beta-HgS (F-43m) by rev-vdW-DF2 => energy relative to the P3221 structure 30.27 meV/atom
Sr3Ga3SbSi2O14 (P321), neutral Sb vacancy, Sb-rich by r²SCAN => unrelaxed formation energy 14.31 eV, change of net moment 1 μB